{"compound": "Ga₃Ho", "space_group": "P6₃/mmc, hexagonal", "method": "r2SCAN", "distance to the convex hull [meV/atom]": 11, "D(E_F) [per eV per atom]": 0.27, "γ_band [mJ/(mol K²)]": 2.56, "D_calc [g/cc]": 8.32, "experimental value": "Ga3Ho (δ, β-PuAl3 type, P63/mmc): density 8.26 g/cm³ (X-ray diffraction)"}
{"compound": "VCrPt2", "space_group": "Cmmm", "method": "r2SCAN", "distance to the convex hull [meV/atom]": 52, "cohesive energy [eV/atom]": 5.41, "D(E_F) [per eV per atom]": 0.89, "γ_band [mJ/(mol K²)]": 8.36, "D_calc [g/cc]": 14.29, "formation energy per atom including spin-orbit coupling [eV/atom]": -0.518}
{"compound": "GaAuSc₂", "space_group": "Fm3̄m, cubic", "method": "r2SCAN", "distance to the convex hull [meV/atom]": 26, "cohesive energy [eV/atom]": 4.32, "D(E_F) [per eV per atom]": 0.48, "γ_band [mJ/(mol K²)]": 4.56, "D_calc [g/cc]": 7.69, "formation energy per atom including spin-orbit coupling [eV/atom]": -0.761}
{"compound": "Sn₂Zr₃", "space_group": "P4/mbm, tetragonal", "method": "r2SCAN", "distance to the convex hull [meV/atom]": 65, "cohesive energy [eV/atom]": 5.29, "D(E_F) [per eV per atom]": 0.79, "γ_band [mJ/(mol K²)]": 9.35, "D_calc [g/cc]": 7.43, "formation energy per atom including spin-orbit coupling [eV/atom]": -0.577}
{"compound": "YbKAsO₄", "space_group": "R3̄, rhombohedral", "method": "r2SCAN", "distance to the convex hull [meV/atom]": 159, "cohesive energy [eV/atom]": 4.65, "D(E_F) [per eV per atom]": 0.29, "γ_band [mJ/(mol K²)]": 4.69, "D_calc [g/cc]": 4.65, "formation energy per atom including spin-orbit coupling [eV/atom]": -2.199}
{"compound": "LiAg", "space_group": "I41/amd", "method": "r2SCAN", "distance to the convex hull [meV/atom]": 17, "cohesive energy [eV/atom]": 2.38, "D(E_F) [per eV per atom]": 0.32, "γ_band [mJ/(mol K²)]": 1.50, "D_calc [g/cc]": 5.80, "experimental value": "LiAg (CsCl type, Pm-3m): density 5.99 g/cm³"}
{"compound": "Ag₂TlF₆", "space_group": "P2₁/c, monoclinic", "method": "r2SCAN", "distance to the convex hull [meV/atom]": 64, "cohesive energy [eV/atom]": 3.00, "D(E_F) [per eV per atom]": 0.23, "γ_band [mJ/(mol K²)]": 4.86, "D_calc [g/cc]": 6.02, "formation energy per atom including spin-orbit coupling [eV/atom]": -1.529}
{"compound": "TaHfB₂", "space_group": "Amm2, orthorhombic", "method": "r2SCAN", "distance to the convex hull [meV/atom]": 10, "cohesive energy [eV/atom]": 7.51, "D(E_F) [per eV per atom]": 0.30, "γ_band [mJ/(mol K²)]": 2.80, "D_calc [g/cc]": 13.18, "formation energy per atom including spin-orbit coupling [eV/atom]": -0.837}